Simulation summary

| compound | space group | functional | result |
|---|---|---|---|
| Hf$_4$ON | P2/m, no. 10 | r2SCAN+rVV10 | conventional cell volume (6 atoms) 90.84 Å³; volume per atom 15.14 Å³ |
| CdAs2O6 | P-31m | r2SCAN meta-GGA | conventional cell volume (Z = 1) 99.90 Å³; volume per atom 11.10 Å³ |
| ZrRb$_2$Br$_2$Cl$_4$ | I4/mmm, no. 139 | r2SCAN+rVV10 | conventional cell volume 538.7 Å³; number of atoms in the cell 18 |
| IrRb$_2$CsO$_4$ | I$\bar{4}$m2, no. 119 | DFT (PBEsol) | conventional cell volume 327.6 Å³; number of formula units Z 2; volume per atom 20.48 Å³ |